First-principles data

| Compound | Symmetry | Theory | Density of states at the Fermi level [per eV per atom] |
|---|---|---|---|
| NaHgIn | P-6m2, #187 | r²SCAN | 0.28 |
| TaVCrRu | P4mm, #99 | r²SCAN | 0.31 |
| NiCu<sub>3</sub> | P6<sub>3</sub>/mmc, #194 | r²SCAN | 0.47 |
| Y<sub>3</sub>Pd<sub>13</sub>B<sub>2</sub> | P6/mmm, #191 | r²SCAN | 0.34 |